As1 F6 In1 (space group R-3, no. 148) / r²SCAN+rVV10 / crystal density: 4.37 g/cc / energy relative to competing phases: 281 meV per atom / cohesive energy (E_coh): 3.67 eV atom⁻¹
Ge1 Mg1 Sr1 (space group Pnma, no. 62) / r²SCAN+rVV10 / crystal density: 4.01 g/cc / energy relative to competing phases: 9 meV per atom / cohesive energy (E_coh): 3.25 eV atom⁻¹
Cr2 Rb3 Se6 Tl3 (space group P-62m, no. 189) / PBE / crystal density: 4.80 g/cc / energy relative to competing phases: 15 meV per atom / cohesive energy (E_coh): 2.98 eV atom⁻¹
W2ReTcB2 (space group Cm) / r²SCAN / crystal density: 15.80 g/cc / energy relative to competing phases: 21 meV per atom / cohesive energy (E_coh): 7.32 eV atom⁻¹ / D(E_F): 0.55 per eV per atom
Nb3 O6 Ti1 (space group R-3, no. 148) / PBE / crystal density: 5.29 g/cc / energy relative to competing phases: -66 meV per atom / cohesive energy (E_coh): 7.05 eV atom⁻¹
Br3 Cs1 Sr1 (space group Cmcm, no. 63) / r²SCAN+rVV10 / crystal density: 4.02 g/cc / cohesive energy (E_coh): 3.72 eV atom⁻¹
(HF)(NF3) (space group P21) / r²SCAN+D4 / crystal density: 2.02 g/cc / energy relative to competing phases: 8 meV per atom
C1 Ga1 Nb1 Ti1 (space group P63mc, no. 186) / r²SCAN / crystal density: 6.62 g/cc / energy relative to competing phases: -24 meV per atom / cohesive energy (E_coh): 6.15 eV atom⁻¹ / D(E_F): 0.28 per eV per atom